Computed values

DFT (r2SCAN) run on AlGaO6Te (P4_2nm) finished: Fröhlich α (electrons) = 1.31, stabilisation energy of the electron polaron = 112 meV, e⁻ polaron eff. mass = 0.45 m0, Fröhlich polaron coupling constant for holes = 2.62, polaron binding energy E_p (holes) = 229 meV, polaron-renormalized hole effective mass = 2.4 m0
DFT (r2SCAN) run on Dy2O14S2Te2Zn (P-1) finished: Fröhlich α (electrons) = 5.43, stabilisation energy of the electron polaron = 323 meV, Fröhlich polaron coupling constant for holes = 7.82, mean energy of the longitudinal polar phonons = 55 meV
r²SCAN+rVV10 and r²SCAN run on LuPrSe3 (Cmcm) finished: Fröhlich α (electrons) = 1.27, stabilisation energy of the electron polaron = 32 meV, e⁻ polaron eff. mass = 0.71 m0, Fröhlich polaron coupling constant for holes = 1.29, polaron binding energy E_p (holes) = 33 meV, polaron-renormalized hole effective mass = 0.69 m0
DFT (r2SCAN) run on Ag2MgSnS4 (P-42m) finished: Fröhlich α (electrons) = 0.447, stabilisation energy of the electron polaron = 16 meV, e⁻ polaron eff. mass = 0.22 m0, Fröhlich polaron coupling constant for holes = 0.963, polaron binding energy E_p (holes) = 35 meV, polaron-renormalized hole effective mass = 1.3 m0
r²SCAN+rVV10 and r²SCAN run on BiNSr4Te (I4mm) finished: Fröhlich α (electrons) = 1.13, stabilisation energy of the electron polaron = 30 meV, e⁻ polaron eff. mass = 0.39 m0, Fröhlich polaron coupling constant for holes = 1.64, polaron binding energy E_p (holes) = 44 meV, polaron-renormalized hole effective mass = 0.99 m0
DFT (r2SCAN) run on CuSSe2SrY (Cmcm) finished: Fröhlich α (electrons) = 1.46, stabilisation energy of the electron polaron = 40 meV, e⁻ polaron eff. mass = 0.75 m0, Fröhlich polaron coupling constant for holes = 1.64, polaron binding energy E_p (holes) = 45 meV, polaron-renormalized hole effective mass = 0.92 m0
r²SCAN+rVV10 and r²SCAN run on Sr2CaBiN (P4/mmm) finished: Fröhlich α (electrons) = 0.521, stabilisation energy of the electron polaron = 17 meV, e⁻ polaron eff. mass = 0.14 m0, Fröhlich polaron coupling constant for holes = 0.696, polaron binding energy E_p (holes) = 22 meV, polaron-renormalized hole effective mass = 0.31 m0
DFT (r2SCAN) run on lanthanum aluminate (LaAlO3) (Cmcm) finished: Fröhlich α (electrons) = 2.54, stabilisation energy of the electron polaron = 152 meV, e⁻ polaron eff. mass = 0.86 m0, Fröhlich polaron coupling constant for holes = 7.22, mean energy of the longitudinal polar phonons = 58 meV